intermetallic LiPt$_{2}$Zn (space group No. 139) | r²SCAN | cell volume V: 213.6 Å³ | number of formula units Z: 4
hafnium vanadium tantalum carbide (Hf$_{2}$VTa$_{6}$C$_{6}$) (space group No. 71) | PET-OMat-S (machine-learned potential) | unit cell volume: 398.4 Å³ | number of formula units Z: 2
Sb2Te3 (space group Fdd2) | TPSS | unit-cell volume (40 atoms): 1379 Å³ | volume per atom: 34.47 Å³
tantalum carbide (TaC) (space group No. 186) | r²SCAN | cell volume: 167.0 Å³ | number of formula units Z: 6
Cu2SiTe3 (space group Cm) | r²SCAN | cell volume V: 312.3 Å³ | number of formula units Z: 2
SiO$_{2}$ (space group No. 33) | GGA-PBEsol | conventional cell volume (Z = 4): 159.5 Å³
intermetallic Pd$_{6}$Ag$_{5}$Bi (space group No. 65) | PET-OMat-S (machine-learned potential) | volume of the conventional unit cell: 410.2 Å³ | number of formula units Z: 2
Zn$_{8}$SeTe$_{7}$ (space group No. 156) | PET-OMAD-S (machine-learned potential) | conventional cell volume: 437.0 Å³ | number of formula units Z: 1